DFT results

Formula; Symmetry; Theory; Result
SrAlBi; Pnma, #62; r²SCAN+rVV10; "elastic constant (C44) 14.1 GPa; elastic constant (C55) 18.8 GPa; elastic constant (C66) 33.2 GPa"
Na3BiO3; I-43m, #217; DFT (r2SCAN); "elastic constant (C11) 81.9 GPa; elastic constant (C12) 26.6 GPa; elastic constant (C44) 29.8 GPa"
La8Ir4Ag; C2/m, #12; DFT (r2SCAN); "elastic constant (C11) 61.8 GPa; elastic constant (C12) 36.6 GPa; elastic constant (C13) 28.7 GPa; elastic constant (C22) 78.3 GPa; elastic constant (C23) 31.4 GPa; elastic constant (C33) 68.5 GPa"
Ca13Mg2; P-1, #2; DFT (r2SCAN); "elastic constant (C44) 17.3 GPa; elastic constant (C55) 12.1 GPa; elastic constant (C66) 11.0 GPa; elastic constant (C14) -0.5 GPa; elastic constant (C15) 7.0 GPa; elastic constant (C16) -1.3 GPa"